DFT results

TcLaO4Cl (#12) | HSE06 hybrid DFT | maximum absolute local magnetic moment on Tc (atomic-sphere integration) 0.42 Bohr magnetons
Zn2Cs2AsP (#12) | GGA-PBEsol | enthalpy of formation -0.41 eV per atom
NbHfC (#31), interstitial phosphorus atom | r2SCAN meta-GGA | lattice volume expansion due to a single phosphorus interstitial 10.7 Å3 | difference in total cell magnetic moment (with minus without one interstitial P atom) 0.00 Bohr magnetons
ferroelectric orthorhombic ZrO2(100) on Sb2Te3(0001) | r²SCAN+rVV10 with HSE06 band edges | band offset VBM(ZrO2) − VBM(Sb2Te3) -3.05 eV | band offset CBM(ZrO2) − CBM(Sb2Te3) 2.24 eV
SnGe5Pb2 (Pmm2), -2.25% uniaxial strain along [001] | GGA-PBEsol | mean density of states in a window of roughly ±0.2 eV centred on EF 0.141 states/eV per atom | strain energy Es 2.135 meV per atom | uniaxial tensile stress (negative in compression) -0.958 GPa
Zn2P2S6 (#12), selenium atom occupying a sulfur lattice site, site 8j at 0.25 0.33 0.25, in the growth that favours it most | r²SCAN+rVV10 with HSE06 band edges (remark: further charges may be stable) | formation energy E_f of the defect with charge +2 for a Fermi level at the top of the valence band 0.35 eV | formation energy E_f of the defect with charge +1 for a Fermi level at the top of the valence band 0.34 eV | formation energy E_f of the defect with charge 0 for a Fermi level at the top of the valence band 0.07 eV
ScOs2 (P63/mmc) | r2SCAN meta-GGA | modulus of elasticity in shear 66.4 GPa | Young's modulus (Y) 183 GPa | Poisson's coefficient ν 0.38 | D_calc 14.3 g cm⁻³ | bulk modulus B 252 GPa | AU 0.00
PoTeSe4 (P2/m), +5.4% shear strain between [100] and [010] | rVV10 | lowest zone-center optical phonon frequency (negative if imaginary) 15.14 cm-1
RuP (P-1) | r2SCAN meta-GGA | V/N 13.5 A^3/atom
Ca3V2O8 (C2/m), electrons | r²SCAN + spin-orbit coupling | thermopower at 600 K for a doping level of 1e+18 cm⁻³ -756 μV/K | thermopower at 600 K for a doping level of 1e+19 cm⁻³ -558 μV/K | thermopower at 600 K for a doping level of 1e+20 cm⁻³ -360 μV/K | thermopower at 600 K for a doping level of 1e+21 cm⁻³ -170 μV/K
NiCoS4 (P2/m) | r²SCAN+rVV10 | DOS at the Fermi level 0.26 per eV per atom
VTaO5 (#14), titanium atom occupying a tantalum lattice site, site 4e at 0.44 0.75 0.8 | r²SCAN with HSE06 band edges | zero-phonon energy for electron capture at a centre of charge 0 2.79 eV | reorganization energy for electron capture by the q = 0 defect 0.50 eV | average phonon energy for electron capture in charge state 0 82 meV | HR factor S, lower limit (e⁻ capture, charge state 0) 6.1 | configuration-coordinate crossing-point barrier for electron capture by the 0 charge state 2.61 eV | photoluminescence peak energy for radiative recombination of a conduction-band electron with the defect in charge state 0 2.29 eV
NiAs-type MgS (P63/mmc) | r²SCAN-L | ΔE (vs. P63mc phase) 7.02 meV per atom
Sn2AlNbO6 (Pmm2) | r2SCAN meta-GGA (remark: doubtful) | electron effective mass m* 1.00 m0
Hg2MgSe3 (#44), neodymium atom occupying a mercury lattice site, in the growth that favours it most | r²SCAN+rVV10 with HSE06 band edges | formation energy E_f of the defect with charge +1 for a Fermi level at the top of the valence band 0.35 eV | formation energy E_f of the defect with charge 0 for a Fermi level at the top of the valence band 1.32 eV
CaLiSb (#62), free carriers (electrons) | HSE06 + spin-orbit coupling | maximum power factor divided by relaxation time at 300 K 14 ×10¹⁰ W/(m K² s) | maximum power factor divided by relaxation time at 600 K 34 ×10¹⁰ W/(m K² s) | maximum power factor divided by relaxation time at 900 K 57 ×10¹⁰ W/(m K² s)
Sn3SrS4 (#6) | r2SCAN meta-GGA | calculated minimum direct band gap 0.99 eV
Li2KAs (#59) | r²SCAN + spin-orbit coupling | undoped conductivity σ divided by scattering time τ at 600 K 4.7e-05 ×10¹⁸ per Ω m s | undoped conductivity σ divided by scattering time τ at 900 K 0.0039 ×10¹⁸ per Ω m s
ErCs3F6 (#12) | r2SCAN meta-GGA | splitting of the top two valence bands 0.02 eV
YLiCs2I6 (#225), neutral missing cesium atom, 40-atom cell | r²SCAN+rVV10 (remark: doubtful) | total spin magnetic moment of the cell 0.994 Bohr magnetons
Ca8Bi5Te (I-4) | r²SCAN+rVV10 (remark: metallic, and in good metals electrons carry most of the heat) | bulk modulus divided by modulus of rigidity 1.88 | longitudinal acoustic velocity 3.45 km s⁻¹ | S-wave velocity VS 1.92 km s⁻¹ | average sound speed v_avg 2.14 km s⁻¹ | Debye temp. 202 K | minimum lattice thermal conductivity κ_min 0.41 W/m·K
Cs2Pd3S4 (Fmmm), electrons | HSE06 + spin-orbit coupling | thermopower at 300 K for a doping level of 1e+18 cm⁻³ -654 μV/K | thermopower at 300 K for a doping level of 1e+19 cm⁻³ -457 μV/K | thermopower at 300 K for a doping level of 1e+20 cm⁻³ -267 μV/K | thermopower at 300 K for a doping level of 1e+21 cm⁻³ -97 μV/K
BaGe4O9 (#150), at 300 K | r2SCAN meta-GGA | median heat-carrier speed in the most thermally conductive direction 1.6 km s⁻¹ | median relaxation time of heat-carrying phonons along the highest-κ direction 7.6 ps
In3CsO5 (#62) | r2SCAN meta-GGA | phonon free energy Fph(50 K) 52 meV per atom | phonon free energy Fph(100 K) 49 meV per atom | phonon free energy Fph(200 K) 35 meV per atom | phonon free energy Fph(298 K) 13 meV per atom | phonon free energy Fph(600 K) -95 meV per atom | phonon free energy Fph(1000 K) -294 meV per atom